First-principles data

La3PtIn3Ge2 (P-62m) / r2SCAN / size of the In NMR quadrupolar coupling C_Q 203 MHz / highest In NQR frequency 33.8 MHz / zz component of the Ge electric-field-gradient tensor in its principal axis system -14.3 ×10²¹ V/m² / EFG asymmetry parameter η at the Ge site 0.00 / size of the Ge NMR quadrupolar coupling C_Q 67.6 MHz / highest Ge NQR frequency 11.3 MHz
MnPd3Ga2 (P4/mmm, no. 123) / r2SCAN / size of the Ga NMR quadrupolar coupling C_Q 4.79 MHz / highest Ga NQR frequency 2.40 MHz
Ni6ZnGa (P4/mmm, no. 123) / r2SCAN / size of the Ga NMR quadrupolar coupling C_Q 1.17 MHz / highest Ga NQR frequency 0.586 MHz
La2Ni2Si (Immm, no. 71) / r2SCAN / size of the Ni NMR quadrupolar coupling C_Q 19.2 MHz / highest Ni NQR frequency 9.65 MHz / zz component of the Si electric-field-gradient tensor in its principal axis system 0.79 ×10²¹ V/m² / EFG asymmetry parameter η at the Si site 0.95
CuClF2 (P-1) / r²SCAN+rVV10 / size of the Cl NMR quadrupolar coupling C_Q 111 MHz / highest Cl NQR frequency 55.6 MHz
V3Rh5Pd (P63/mcm, no. 193) / r2SCAN / size of the Pd NMR quadrupolar coupling C_Q 60.6 MHz / highest Pd NQR frequency 18.2 MHz
InHfSe2 (R3m, no. 160) / r²SCAN+rVV10 / size of the Hf NMR quadrupolar coupling C_Q 571 MHz / highest Hf NQR frequency 122 MHz
NaSiON (Pca21, no. 29) / r2SCAN / size of the N NMR quadrupolar coupling C_Q 1.93 MHz / highest N NQR frequency 1.47 MHz
La4Mn6O19 (I23, no. 197) / r²SCAN+U / size of the Mn NMR quadrupolar coupling C_Q 12.9 MHz / highest Mn NQR frequency 3.71 MHz
C16H12Cl2F2N2 (P21/c, no. 14) / r²SCAN+rVV10 / size of the Cl NMR quadrupolar coupling C_Q 71.2 MHz / highest Cl NQR frequency 35.7 MHz / zz component of the F electric-field-gradient tensor in its principal axis system 27.6 ×10²¹ V/m² / EFG asymmetry parameter η at the F site 0.18
Cr5B2As (I4/mcm) / r2SCAN / size of the As NMR quadrupolar coupling C_Q 53.1 MHz / highest As NQR frequency 26.5 MHz
Sr2AuIn (P4/mmm) / r2SCAN / size of the In NMR quadrupolar coupling C_Q 186 MHz / highest In NQR frequency 31.0 MHz